HSE06+SOC predicts that holes in the valence band of As1 P1 Si1 Zn1 in I2_12_12_1 has a Seebeck coefficient at 600 K and a carrier concentration of 1e+18 cm⁻³ of 596 μV/K, a Seebeck coefficient at 600 K and a carrier concentration of 1e+19 cm⁻³ of 401 μV/K, a Seebeck coefficient at 600 K and a carrier concentration of 1e+20 cm⁻³ of 222 μV/K and a Seebeck coefficient at 600 K and a carrier concentration of 1e+21 cm⁻³ of 94 μV/K.